Calculated properties

formula, theory, remark, result
Ag(001) on TaSi2(11−21) (C40 structure), r²SCAN+rVV10, -, "work of separation 2.23 J m-2; min(W_sep, 2γ_metal) 2.23 J m-2; contact angle (CA) 44 °; interfacial distance 2.08 Å"
Ta3N5(110)/Au(001) interface, r²SCAN+rVV10, this method failed its lab check, "work of separation 1.20 J m-2; min(W_sep, 2γ_metal) 1.20 J m-2; contact angle (CA) 98 °"
PtP2(110) [Pa-3] deposited on GaN(110) [F-43m], r²SCAN+rVV10, -, work of separation 2.02 J m-2; minimum distance across the interface d_min 1.67 Å; interfacial dipole shift 0.53 eV
RhSi(100) [P2_13] deposited on MgCu2(100) [Fd-3m], r²SCAN+rVV10, -, work of separation 3.35 J m-2; minimum distance across the interface d_min 2.32 Å; contact potential Vc 0.37 eV
MgF2(100) [P4_2/mnm] deposited on KLuS2(10-11) [R-3m], r²SCAN+rVV10, -, work of separation 0.673 J m-2; minimum distance across the interface d_min 2.12 Å; interfacial dipole shift 0.922 eV
SnO2(110) [P4_2/mnm] deposited on Ba2ZrO4(001) [I4/mmm], r²SCAN+rVV10, -, work of separation 1.03 J m-2; minimum distance across the interface d_min 1.96 Å; interfacial dipole shift 2.37 eV
Pnnm NiSb2(110) on P63/mmc MnAs(10-10), r²SCAN+rVV10, -, work of separation 1.43 J m-2; minimum distance across the interface d_min 2.35 Å; contact potential Vc -0.26 eV
Ti3Al(10-10) [P6_3/mmc] deposited on PbO(100) [Pbcm], r²SCAN+rVV10, this method failed a lab check: work of separation, work of separation 1.17 J m-2
PtSb(10-11) [P6_3/mmc] deposited on HfSe3(001) [P2_1/m], r²SCAN+rVV10, this method failed a lab check: work of separation, work of separation 0.80 J m-2
BaSO4(001)/Bi(0001) interface, r²SCAN+rVV10, this method failed a lab check: a work of adhesion's change between two substrates, "work of separation 0.230 J m-2; min(W_sep, 2γ_metal) 0.234 J m-2; contact angle (CA) 104 °"
Fm-3m Pd(100) on P4/nmm LaCuOS(102), r²SCAN+rVV10, this method failed a lab check: work of separation, work of separation 1.97 J m-2
F-43m InP(111)B on R-3m TlBiS2(0001), r²SCAN+rVV10, -, work of separation 0.754 J m-2; minimum distance across the interface d_min 2.76 Å; interfacial dipole shift 0.918 eV